Simulation summary

When C2 Cl9 P1 in R-3m is calculated with r²SCAN+rVV10, the 2p orbital population per C atom (occupied states) is 2.9, the 3p orbital population per P atom (occupied states) is 2.5, the 3p orbital population per Cl atom (occupied states) is 5.1 and the DOS-weighted average of E − E_VBM over occupied Cl 3p states is -2.21 eV. We ran r²SCAN on InSb-IV in Cmcm (+2.4% uniaxial strain along [001], other dimensions held) (remark: doubtful) and found that its energy relative to the unstrained structure is 1.964 meV/atom. When ordered In0.5Ga0.5P0.75As0.25 in Cmm2 is calculated with PBEsol, the theoretical direct gap Eg,dir is 0.579 eV. When a film of amorphous Si0.7Al0.3O1.85 on GaN is calculated with r²SCAN with hybrid band edges (remark: a learned potential made the glass; this method failed a lab check: barrier for electrons), the CBO (Si0.7Al0.3O1.85 relative to GaN) is 3.995 eV. We ran HSE06 on the complex formed by a Ga-site vacancy and a Ca dopant on a Ga site (V_Ga–Ca_Ga) in monoclinic gallium sesquioxide (remark: Ca_Ga–v_Ga(0) can rearrange into a lower defect; Ca_Ga–v_Ga can rearrange into a lower defect) and found that its net spin moment at charge 0 is 2 Bohr magnetons. When ErPdSn in P-62m is calculated with r²SCAN, the interband part of Im ε(ω) at a photon energy of 3 eV is 16 and the interband part of Im ε(ω) at a photon energy of 5 eV is 7.1. We ran PBEsol on Mg1 Y5 in P-6m2 and found that its min. optical phonon freq. at Γ (imag. as negative) is 36.47 cm⁻¹. We ran r²SCAN+rVV10 on Pnma LaAsTe (001) deposited on Pbam Bi2Al4O9 (001) and found that its work of separation W_sep is 1.16 J/m², its shortest interfacial contact distance is 2.26 Å and its dipole potential step across the interface is 0.34 eV.